DFT results

Formula; Symmetry; Theory; Remark; Magnetic moment [μB/formula unit]
Ni4Mn3Fe; I4/mmm; PBEsol; -; 15.94
WV3S4Te4; P-6m2; r2SCAN+rVV10; another spin order may be lower; 3.33
double perovskite Ba2YUO6; -; r2SCAN+U; -; 0.00
Li4CrSbO6; C2; r2SCAN+U; -; 0.00
CaMnBi2; P4/nmm; r2SCAN+rVV10; -; 0.00
Tb2Pd2In; P4/mbm; HSE06; other calculations of this phase find no net moment; 12.45
BaSrBiS4; P-1; r2SCAN+rVV10; -; 0.00
LiBa15Sn8Te24; P1; HSEsol; the magnetic order is undecided; 1.00
CeCo2Ga8; Pbam; r2SCAN; -; 0.00
Y2Ga3; Fdd2; PBE; -; 0.00
ScTi2N3; Immm; r2SCAN; -; 0.00
Ba4Bi2O; I4/mmm; PBE; -; 0.00
KBePO4; P31c; r2SCAN; -; 0.00
Ba2AgBi; Fm-3m; r2SCAN; -; 0.00
Hf5TaOs4; P4/mmm; r2SCAN; -; 0.00
PtAlTe; P21/c; r2SCAN+rVV10; -; 0.00